Calculated properties

crystal  system  functional  result
shirokshinite (K0.5Na0.5MgSi2O5F)  electrons  r2SCAN with spin–orbit coupling  Seebeck coefficient at 600 K and a carrier concentration of 1e+18 cm⁻³ -495 μV K⁻¹; Seebeck coefficient at 600 K and a carrier concentration of 1e+19 cm⁻³ -299 μV K⁻¹; Seebeck coefficient at 600 K and a carrier concentration of 1e+20 cm⁻³ -124 μV K⁻¹
V3Rh on SiGe(110)  -  r2SCAN  interface energy E_int 0.62 J m-2